Simulation summary

Crystal & Symmetry & Functional & Net moment with spins free to turn [μB per formula unit] \\
\hline
Cu$_{2}$BeO$_{3}$ & I$\bar{4}$m2 & r2SCAN+U, by a search for non-collinear orders & 0.00 \\
Mn2Rh3O7(OH) & Cm & r2SCAN, by a search for non-collinear orders & 0.00 \\
MnO & P$\bar{6}$m2 & r2SCAN+U, by a search for non-collinear orders & 0.00 \\